First-principles data

1. zircon-type holmium chromate: r2SCAN+U cell volume (Z = 4) 310.8 Å³
2. CdClF in P31m: DFT (r2SCAN) unit cell volume 168.8 Å³, number of formula units Z 3
3. CdMg4O5 in I-4m2: DFT (LDA) unit-cell volume 250.5 Å³, number of formula units Z 2
4. orthorhombic ordered Ba₀.₅Ca₀.₅HfO₃ in Pmm2, #25: DFT-PBEsol unit cell volume 141.3 Å³, number of atoms in the cell 10